Computed values

ullmannite-type BiIrS was studied in r²SCAN, where its volume of the unit cell equals 236.6 Å³ and its number of formula units Z equals 4.
Within MACE-MPA-0 (machine-learned potential), orthorhombic GeMgN2 in #33 is found to have a volume of the unit cell of 195.2 Å³ and a number of atoms in the cell of 16.
MgCaCl4 in P2/m was studied in PBE+D3(BJ), where its volume of the unit cell equals 148.6 Å³ and its number of atoms in the cell equals 6.
Within EAM (force field), AgCu8 in #162 is found to have a volume of the unit cell of 113.1 Å³ and a number of formula units Z of 1.
Within PBEsol, BiHf2SbTi2 in #107 is found to have a volume of the unit cell of 242.3 Å³ and a number of formula units Z of 2.
Within PBE, Se4SnTi in #119 is found to have a volume of the unit cell (12 atoms) of 345.3 Å³.
Within PBE, MgZnAl4Se8 in F-43m is found to have a volume of the unit cell of 1273 Å³, a number of atoms in the cell of 56 and a volume per atom of 22.74 Å³.
Within r2SCAN+rVV10, PbTb2Te4 in P2/m is found to have a volume of the unit cell (Z = 1) of 247.6 Å³ and a volume per atom of 35.37 Å³.
Within r²SCAN, P4Sc3V in #156 is found to have a volume of the unit cell of 140.3 Å³ and a number of atoms in the cell of 8.
Within BLYP, CsO4OsRb in #82 is found to have a volume of the unit cell (Z = 2) of 403.4 Å³.
Within r²SCAN, HfTi3Si2Ge2 in Pmmm is found to have a volume of the unit cell of 128.3 Å³ and a number of atoms in the cell of 8.
C2HfW3 in #194 was studied in WC, where its volume of the unit cell equals 158.7 Å³ and its number of formula units Z equals 2.
AgS2Y in #227 was studied in r²SCAN, where its volume of the unit cell equals 1386 Å³, its number of formula units Z equals 16 and its volume per atom equals 21.66 Å³.
BaHf2O6Sr in #123 was studied in PBEsol, where its volume of the unit cell equals 142.0 Å³ and its number of formula units Z equals 1.
α-B2Mo in #191 was studied in r2SCAN+D3(BJ)-ATM+SOC, where its volume of the unit cell equals 26.03 Å³ and its number of formula units Z equals 1.
Within PBEsol, C2SSc4Zn in #187 is found to have a volume of the unit cell of 127.5 Å³, a number of atoms in the cell of 8 and a volume per atom of 15.93 Å³.
Within r²SCAN, Mo6GaGe in Pm-3 is found to have a volume of the unit cell (8 atoms) of 120.3 Å³ and a volume per atom of 15.04 Å³.
Ag2BaIn in #166 was studied in PBEsol, where its volume of the unit cell (hexagonal axes) equals 334.9 Å³ and its number of atoms in the cell equals 12.
BeC2Sc2 in #139 was studied in r²SCAN, where its volume of the unit cell equals 127.0 Å³ and its number of formula units Z equals 2.
Within r²SCAN, O8SrV2Zr in #164 is found to have a volume of the unit cell (Z = 1) of 188.1 Å³.
Within MACE-MPA-0 (machine-learned potential), Ge3PbSe2Te2 in #12 is found to have a volume of the unit cell (16 atoms) of 429.7 Å³.
Within r2SCAN+rVV10, Br8PmTa in #2 is found to have a volume of the unit cell of 1927 Å³, a number of atoms in the cell of 60 and a volume per atom of 32.11 Å³.
Co2Ge2Sr in #139 was studied in LAK, where its volume of the unit cell equals 180.4 Å³, its number of formula units Z equals 2 and its volume per atom equals 18.04 Å³.
Within HSE06, HfZrGe2Sb2 in Imma is found to have a volume of the unit cell of 497.4 Å³ and a number of formula units Z of 4.